HSE06 hybrid DFT predicts that CsRb₃Ca₂H₈ in Amm2 has a directional harmonic mean hole mass ⟨1/m_h*⟩⁻¹ of 1.392 m_0 and an E_mix (ref. Cs₂CaH₄ and Rb₂CaH₄, both I4/mmm) of 2.704 meV atom⁻¹. HLE17 gives ZnInAlTe4 in I-4 a directional harmonic mean hole mass ⟨1/m_h*⟩⁻¹ of 0.398 m_0. r2SCAN meta-GGA predicts that Cs₂LiIrBr₆ in P3̄m1 (remark: doubtful) has a directional harmonic mean hole mass ⟨1/m_h*⟩⁻¹ of 2.364 m_0. HLE17 predicts that Al₆SbAs₅ in R3 has a directional harmonic mean hole mass ⟨1/m_h*⟩⁻¹ of 0.332 m_0. r2SCAN meta-GGA gives Ga₂Al₃PAs₄ in Imm2 a directional harmonic mean hole mass ⟨1/m_h*⟩⁻¹ of 0.232 m_0. DFT-LDA gives TlVN₂ in Fd3̄m (remark: doubtful) a directional harmonic mean hole mass ⟨1/m_h*⟩⁻¹ of 0.274 m_0. r²SCAN+rVV10 predicts that Pb₃Nb₂O₈ in R3̄m has a directional harmonic mean hole mass ⟨1/m_h*⟩⁻¹ of 0.928 m_0. DFT-LDA predicts that RbCaSbCl₆ in P312 (remark: doubtful: it relaxed to a cell whose proportions differ from the given one's by over 8%) has a directional harmonic mean hole mass ⟨1/m_h*⟩⁻¹ of 2.268 m_0. DFT-LDA predicts that K₂CaPbBr₆ in R3 has a directional harmonic mean hole mass ⟨1/m_h*⟩⁻¹ of 2.562 m_0. r2SCAN meta-GGA gives NaSnF₂I in P2₁/m a directional harmonic mean hole mass ⟨1/m_h*⟩⁻¹ of 1.245 m_0. HSE06 hybrid DFT predicts that SrRuFeO₆ in P3̄1c (remark: doubtful) has a directional harmonic mean hole mass ⟨1/m_h*⟩⁻¹ of 4.921 m_0. LDA (VWN) predicts that Ti₂HgCl₄ in C2/m (remark: doubtful: the gap is so narrow that the bands may be inverted) has a directional harmonic mean hole mass ⟨1/m_h*⟩⁻¹ of 1.236 m_0. r2SCAN meta-GGA gives In₄SiO₈ in C2/m (constrained to the Y₄SiO₈ lattice) (remark: doubtful) a directional harmonic mean hole mass ⟨1/m_h*⟩⁻¹ of 5.093 m_0. r²SCAN+D3(BJ) predicts that demicheleite-(Br) (BiSBr) (biaxial ε_∥ = +1.2%, (010) plane) (remark: doubtful) has a directional harmonic mean hole mass ⟨1/m_h*⟩⁻¹ of 1.023 m_0. r²SCAN+D3(BJ) predicts that C₆H₄F₈N₂O₆ in P1̄ (remark: doubtful) has a directional harmonic mean hole mass ⟨1/m_h*⟩⁻¹ of 5.759 m_0. mBJ gives C₁₀H₅Cl₂NO₂ in P1̄ (under 3 GPa pressure) (remark: doubtful) a directional harmonic mean hole mass ⟨1/m_h*⟩⁻¹ of 4.839 m_0. DFT (PBEsol) predicts that Ga₂AlSb₃ in Cm (remark: doubtful: the gap is so narrow that the bands may be inverted) has a directional harmonic mean hole mass ⟨1/m_h*⟩⁻¹ of 0.053 m_0. DFT-LDA gives PdSnF₆ in R3̄m a directional harmonic mean hole mass ⟨1/m_h*⟩⁻¹ of 1.488 m_0. DFT (PBEsol) predicts that SrGaSiH in P3m1 (biaxial ε_∥ = -1.2%, (101̄0) plane) (remark: doubtful: the gap is so narrow that the bands may be inverted) has a directional harmonic mean hole mass ⟨1/m_h*⟩⁻¹ of 0.374 m_0. DFT-LDA predicts that Y₄Se₃SCl₄ in Fmm2 (remark: doubtful) has a directional harmonic mean hole mass ⟨1/m_h*⟩⁻¹ of 0.720 m_0. r²SCAN+SOC predicts that Al₃P₂As in C222 has a directional harmonic mean hole mass ⟨1/m_h*⟩⁻¹ of 0.332 m_0. DFT (PBEsol) gives BaTiN₂ in P4/nmm a directional harmonic mean hole mass ⟨1/m_h*⟩⁻¹ of 0.868 m_0, a G_VRH of 48.68 GPa, a polycrystalline Young's modulus (Hill) of 127.8 GPa, an elastic modulus C11 of 196.1 GPa and an elastic modulus C12 of 141.3 GPa. DFT (PBEsol) gives CsKRbBiF₆ in R3 (remark: doubtful) a directional harmonic mean hole mass ⟨1/m_h*⟩⁻¹ of 3.173 m_0. MGGAC gives Ag2Al2S3Te in C2 (remark: doubtful) a directional harmonic mean hole mass ⟨1/m_h*⟩⁻¹ of 1.536 m_0.